DFT results

ZrGeO$_4$ (space group I4$_1$md) by PBEsol -> cell volume V (24 atoms) 267.0 Å³, volume per atom 11.12 Å³